Calculated properties

Hf2WS3Te3 (space group P3m1) by r2SCAN+rVV10 -> cell volume V 220.8 Å³, number of formula units Z 1
Fe5B3 (space group I4/mcm, No. 140) by r²SCAN -> cell volume V 286.7 Å³, number of formula units Z 4, volume per atom 8.960 Å³
InRhCe (space group P-62m, No. 189) by r²SCAN -> cell volume V (9 atoms) 195.9 Å³, volume per atom 21.77 Å³
Sn4Mn (space group Fmmm, No. 69) by HSE -> cell volume V (20 atoms) 523.5 Å³, volume per atom 26.18 Å³